First-principles data

r2SCAN predicts that TiTa2MoO6 (R3) (remark: another spin order may be lower) has a total magnetic moment per formula unit of 2.00 μB.
r2SCAN gives trigonal V3Ta4Ti6NaNS25 (P3) (remark: the magnetic order is undecided) a magnetic moment of 3.00 μB/formula unit.